Calculated properties

According to r²SCAN+D4, Mo3S7Br4 in R-3m has a cell volume V (hexagonal axes) of 2362 Å³ and a number of atoms in the cell of 84.
At the r²SCAN level, Th2YN2 in P-3m1 shows a cell volume V of 99.75 Å³ and a number of formula units Z of 1.
At the r²SCAN+U level, Cs2BaMo2O8 in R-3m shows a cell volume (hexagonal axes, Z = 3) of 771.4 Å³.
At the GGA-PBEsol level, RbCo3O6 in C2/m shows a volume of the conventional unit cell of 266.0 Å³ and a number of formula units Z of 2.
According to PET-OMAD-S (machine-learned potential), Zn6S5Se in C222 has a conventional cell volume of 473.1 Å³ and a number of atoms in the cell of 24.
According to PET-OMat-S (machine-learned potential), GaNaBr3 in C2/m (remark: doubtful: it relaxed to a cell whose proportions differ from the given one's by over 8%) has a conventional cell volume (Z = 4) of 760.4 Å³ and a volume per atom of 38.02 Å³.
At the GGA-PBEsol level, V4N3 in R-3m shows a conventional cell volume (hexagonal axes) of 195.6 Å³ and a number of atoms in the cell of 21.
According to LDA, CsCl-type RuSc has a unit cell volume of 30.73 Å³ and a number of formula units Z of 1.
At the r²SCAN level, AlZnIr2Co2Ti2 in P-4m2 shows a unit cell volume (8 atoms) of 107.0 Å³.
According to GFN1-xTB (tight binding), Ge2Sn in P-3m1 has a volume of the conventional unit cell of 161.3 Å³, a number of formula units Z of 2 and a volume per atom of 26.88 Å³.
According to r²SCAN+SOC, Na2SnCd2Te4 in C2/m has a cell volume (18 atoms) of 586.2 Å³ and a volume per atom of 32.57 Å³.
At the r²SCAN+rVV10 level, NaZrSe2 in R-3m shows a unit cell volume (hexagonal axes) of 266.5 Å³ and a number of formula units Z of 3.
At the GGA-PBEsol level, Ta2FeCoPt4 in Cmmm shows a volume of the unit cell (Z = 2) of 229.9 Å³.
According to r²SCAN+rVV10, FeBaO6I in P312 (remark: not the ground state) has a unit-cell volume (9 atoms) of 134.9 Å³.
According to GGA-PBEsol, Ti2PbBaO6 in Pmm2 has a volume of the unit cell of 126.4 Å³, a number of atoms in the cell of 10 and a volume per atom of 12.64 Å³.
According to r²SCAN+rVV10, Sm3CeRb3Se8 in R-3m has a cell volume (hexagonal axes) of 1495 Å³ and a number of formula units Z of 3.